## TiSe (space group P-6m2)
r²SCAN results
conventional cell volume: 34.30 Å³
number of atoms in the cell: 2

## hexagonal Mg3BN3
PET-OMat-S (machine-learned potential) results
conventional cell volume: 177.3 Å³
number of atoms in the cell: 14

## AgMgRhH6 (space group F-43m)
AM05 results
conventional cell volume (36 atoms): 297.8 Å³

## zinc telluride ZnTe
MACE-MPA-0 (machine-learned potential) results
conventional cell volume: 238.9 Å³
number of atoms in the cell: 8

## Sc2AlO (space group P63/mmc)
N12 results
conventional cell volume (8 atoms): 122.3 Å³
volume per atom: 15.29 Å³

## monoclinic cesium copper sulfide CsCu3S2 (space group #12)
r²SCAN results
conventional cell volume: 471.4 Å³
number of formula units Z: 4

## tetragonal SnPd2Cu intermetallic (space group #123)
HSE results
conventional cell volume: 61.80 Å³
number of atoms in the cell: 4
volume per atom: 15.45 Å³

## orthorhombic magnesium chromium arsenide Mg5CrAs4 (space group #59)
r2SCAN+rVV10 results
conventional cell volume: 460.6 Å³
number of formula units Z: 2

## tetragonal aluminum hafnium nitride AlHf4N4 (space group #87)
HISS results
conventional cell volume: 218.4 Å³
number of formula units Z: 2
volume per atom: 12.13 Å³

## monoclinic WTiSSe3 (space group #12)
rev-vdW-DF2 results
conventional cell volume (Z = 4): 493.6 Å³

## rhombohedral PbCO3 (space group #155)
MACE-MPA-0 (machine-learned potential) results
conventional cell volume (hexagonal axes): 233.1 Å³
number of atoms in the cell: 15

## Ba4SbTe2Cl (space group I4/mmm)
r²SCAN results
conventional cell volume (16 atoms): 681.3 Å³

## monoclinic ordered LiGa0.5Al0.5O2 (space group #12)
GGA-PBE results
conventional cell volume: 139.7 Å³
number of atoms in the cell: 16

## hexagonal Th7Fe3 intermetallic (space group #186)
r²SCAN results
conventional cell volume: 505.8 Å³
number of atoms in the cell: 20

## trigonal scandium copper aluminum oxide ScCu2AlO4 (space group #164)
MACE-MPA-0 (machine-learned potential) results
conventional cell volume (Z = 1): 94.01 Å³

## rhombohedral Zr2NO (space group #166)
SevenNet-l3i5 (machine-learned potential) results
conventional cell volume (hexagonal axes, Z = 3): 147.9 Å³
volume per atom: 12.33 Å³

## Ag2HgSiSe3S (space group Cm)
r²SCAN results
conventional cell volume (Z = 2): 397.0 Å³

## LaPdZnGe2 (space group I-4m2)
HSE results
conventional cell volume (Z = 2): 193.3 Å³
volume per atom: 19.33 Å³

## orthorhombic AlSb3O6 (space group #36)
r2SCAN+rVV10 results
conventional cell volume (40 atoms): 605.2 Å³
volume per atom: 15.13 Å³

## tetragonal zirconium nickel phosphide Zr4NiP (space group #124)
r²SCAN results
conventional cell volume: 222.6 Å³
number of formula units Z: 2

## rhombohedral barium hafnium oxide Ba4HfO6 (space group #167)
GGA-PBEsol results
conventional cell volume (hexagonal axes, 66 atoms): 1185 Å³
volume per atom: 17.96 Å³

## rhombohedral lead zinc telluride PbZnTe2 (space group #160)
r2SCAN+D3(BJ) results
conventional cell volume (hexagonal axes): 414.4 Å³
number of formula units Z: 3

## hexagonal potassium zinc arsenide KZnAs (space group #194)
LDA results
conventional cell volume (Z = 2): 146.5 Å³

## tetragonal AuCuHgGeS4 (space group #82)
HSE results
conventional cell volume: 342.3 Å³
number of atoms in the cell: 16
volume per atom: 21.39 Å³